We ran r²SCAN+rVV10 on Ba3CmSe7 [Imm2] and found that its total magnetic moment is 6 μB per formula unit, its magnetization is 0.20 T and its spin polarization of the density of states at the Fermi level is 94 %.
When Ra2CmTaO6 [No. 225] is calculated with DFT (r2SCAN), the total magnetic moment is 7 μB per formula unit and the magnetization is 0.50 T.